| compound | symmetry | method | average Bader volume of Gd [Å3] | average Bader volume of Bi [Å3] | average Bader volume of O [Å3] | average Bader volume of Cl [Å3] |
|---|---|---|---|---|---|---|
| Bi3Cl4GdO4 | Pmm2, No. 25 | r2SCAN+rVV10 | 14.8 | 18.2 | 11.8 | 25.8 |